Q: What does HSE06 + spin-orbit coupling give for GaRh2Nb2Sb in No. 122?
A: The thermopower S (undoped, a direction, 600 K) is -178 uV/K, the thermopower S (undoped, a direction, 900 K) is -184 uV/K, the undoped thermopower at 600 K with ∇T along c is -537 uV/K and the undoped thermopower at 900 K with ∇T along c is -390 uV/K.

Task: estimate the r²SCAN result for ZrFeIr4Zn2 in P4/mmm.
Answer: average QTAIM atomic volume of Zr 11.2 Å3, average QTAIM atomic volume of Fe 9.5 Å3, average QTAIM atomic volume of Ir 18.8 Å3 and average QTAIM atomic volume of Zn 10.2 Å3

Q: What does r²SCAN give for Au2Ba8P in No. 12?
A: The computed band gap with SOC is 0.00 eV.

Task: estimate the r²SCAN result for InGaAl2N4 in P-4m2.
Answer: calculated density 5.18 g/cm^3, energy above the convex hull of competing phases 59 meV/atom and crystal binding energy relative to isolated atoms 4.89 eV/atom

Task: estimate the HSE result for Na5AgF6 in C2/m.
Answer: computed minimum direct band gap 4.82 eV and computed band gap with SOC 4.73 eV

Q: What does HSE06 + spin-orbit coupling give for electrons in chalcopyrite CuAlSe2 in I-42d?
A: The absolute Seebeck coefficient S(T = 600 K) at doping level N = 1e+18 cm⁻³ is -352 uV/K, the absolute Seebeck coefficient S(T = 600 K) at doping level N = 1e+19 cm⁻³ is -169 uV/K and the absolute Seebeck coefficient S(T = 600 K) at doping level N = 1e+20 cm⁻³ is -56 uV/K.

Q: What does r²SCAN give for OsRuEuP2 in No. 119?
A: The abs(C_Q) for Ru is 63.8 MHz, the frequency of the uppermost Ru NQR line is 19.1 MHz and the P-site V_zz is 0.74 ×10²¹ V/m².

Q: What does HSE06 + spin-orbit coupling give for electrons in Cu4Mo5O17 in P-1 (remark: The electrons are so heavy that they may hop rather than move in bands, which the calculation assumes)?
A: The absolute Seebeck coefficient S(T = 600 K) at doping level N = 1e+18 cm⁻³ is -740 uV/K, the absolute Seebeck coefficient S(T = 600 K) at doping level N = 1e+19 cm⁻³ is -542 uV/K, the absolute Seebeck coefficient S(T = 600 K) at doping level N = 1e+20 cm⁻³ is -344 uV/K and the absolute Seebeck coefficient S(T = 600 K) at doping level N = 1e+21 cm⁻³ is -152 uV/K.

Task: estimate the GGA-PBEsol result for Ti_In in ordered In0.25Ga0.25Al0.5P in No. 38 (substitution level 1/4).
Answer: net spin magnetic moment per cell 1 μB and maximum local spin moment 0.639 μB

Task: estimate the DD-RSH-CAM result for F_Se in AgLaSrSe2S in No. 63 (remark: further charges may be stable).
Answer: trap level E_t − E_v (+1/-1) 2.41 eV and trap depth E_c − E_t (+1/-1) 0.15 eV

Task: estimate the r²SCAN result for MnAu3 in I4/mmm.
Answer: logarithmic volume derivative of the magnetic moment 0.28 and bulk modulus (K) 138 GPa

Q: What does r²SCAN give for YZn3 in Cmcm?
A: The imaginary part of the interband dielectric function at 3 eV is 10 and the imaginary part of the interband dielectric function at 5 eV is 7.2.

Task: estimate the r²SCAN result for Ga5PtLa3O14 in No. 150.
Answer: shear modulus 45.5 GPa, elastic modulus (E) 123 GPa, negative ratio of transverse to axial strain 0.36, calculated density 6.46 g/cm^3, bulk modulus (K) 142 GPa and A_U 0.36

Task: estimate the r²SCAN result for Pd5ZrCa4 in No. 123.
Answer: ω_p 3.81 eV, r.m.s. Fermi speed 5.21 ×10⁵ m/s, product of resistivity and mean free path 19.2 ×10⁻¹⁶ Ω m², smallest principal plasma frequency 2.37 eV, maximum Drude plasma frequency 4.35 eV and product of resistivity and electron mean free path along the most favourable axis 15.3 ×10⁻¹⁶ Ω m²

Task: estimate the r²SCAN result for Al2Se3O12 in No. 148.
Answer: conduction-band effective mass parallel to the ab plane 0.62 mₑ and electron effective mass along the c axis 0.66 mₑ

Task: estimate the r²SCAN result for a (110)-oriented SnLa3 surface in No. 221 (top layer a half-occupied layer of LaSn, then 2 La).
Answer: Δz of surface Sn (positive away from the slab center) -0.35 Å and Δz of surface La (positive away from the slab center) -0.10 Å